Computed values

Task: estimate the DFT (PBE) result for hexagonal hafnium diboride.
Answer: volume of the unit cell (3 atoms) 29.97 Å³

Q: What does r2SCAN meta-GGA give for Sr3In2O5Se in P4/mmm?
A: The unit cell volume (Z = 1) is 191.8 Å³ and the volume per atom is 17.43 Å³.